{"formula": "SrAsH", "sg": "R3m", "xc": "r2SCAN+rVV10", "cell volume (hexagonal axes) [Å³]": 198.6, "number of atoms in the cell": 9}
{"formula": "Ag2AlGaSSe3", "sg": "P1", "xc": "HSE06", "unit-cell volume [Å³]": 192.5, "number of formula units Z": 1}
{"formula": "Sr3ZrSi2O9", "sg": "P-3m1", "xc": "r²SCAN", "cell volume (15 atoms) [Å³]": 166.3}
{"formula": "SiO2", "sg": "I-42d", "xc": "r²SCAN", "unit cell volume [Å³]": 179.2, "number of atoms in the cell": 12}
{"formula": "ordered In0.5Ga0.25Al0.25Sb", "sg": "P-42m", "xc": "r2SCAN+rVV10", "unit cell volume (8 atoms) [Å³]": 253.9, "volume per atom [Å³]": 31.73}
{"formula": "WPd2", "sg": "Immm", "xc": "r²SCAN", "unit cell volume [Å³]": 88.96, "number of atoms in the cell": 6}
{"formula": "Pb3Si5", "sg": "Pmm2", "xc": "r²SCAN", "conventional cell volume [Å³]": 214.8, "number of formula units Z": 1}
{"formula": "Ba4SbI3", "sg": "P2/c", "xc": "r2SCAN+rVV10", "conventional cell volume (16 atoms) [Å³]": 683.8}